At the the study of adsorption in HSE06+D4 (starting from r2SCAN+rVV10's structures) level, the (110) surface of Tl2CdSnTe4 (I-42m) shows a ΔE_ads(CO) at the HSE06-D4 level of -0.24 eV.

According to the study of adsorption in HSE06+D4 (starting from r2SCAN's structures), the (001) surface of tetragonal Mg₁₃Ni₄VO₁₈ (P4/nmm, No. 129) has a ΔE_ads(CO) at the HSE06-D4 level of -1.23 eV, a ΔE_ads(H₂O) at the HSE06-D4 level of -0.67 eV and a HSE06+D4 adsorption energy difference (CO minus H₂O) of -0.56 eV.